{"compound": "Co4In3Ni3", "space_group": "P3m1", "method": "PET-OMat-S (machine-learned potential)", "volume of the conventional unit cell [Å³]": 148.5, "number of formula units Z": 1, "volume per atom [Å³]": 14.85}
{"compound": "Mo", "space_group": "Im-3m", "method": "RPBE", "unit cell volume (2 atoms) [Å³]": 31.95, "volume per atom [Å³]": 15.97}
{"compound": "PaSb2 (protactinium diantimonide)", "space_group": "P4/nmm", "method": "r2SCAN+rVV10", "unit-cell volume [Å³]": 162.2, "number of formula units Z": 2}
{"compound": "Ta (tantalum)", "space_group": "Im-3m", "method": "DFT-LDA", "unit cell volume [Å³]": 34.40, "number of atoms in the cell": 2, "volume per atom [Å³]": 17.20}
{"compound": "IrCoNi2Si4", "space_group": "Pm", "method": "DFT (PBEsol)", "volume of the unit cell [Å³]": 99.02, "number of formula units Z": 1, "volume per atom [Å³]": 12.38}
{"compound": "IrAg2Cu3", "space_group": "P2/m", "method": "DFT (PBEsol)", "cell volume [Å³]": 81.32, "number of atoms in the cell": 6}
{"compound": "LiF (lithium fluoride)", "space_group": "P4_2/mnm", "method": "r2SCAN meta-GGA", "unit cell volume [Å³]": 82.24, "number of formula units Z": 4, "volume per atom [Å³]": 10.28}
{"compound": "orthorhombic GeS", "space_group": "Pnma", "method": "r2SCAN meta-GGA", "unit cell volume [Å³]": 176.9, "number of atoms in the cell": 8}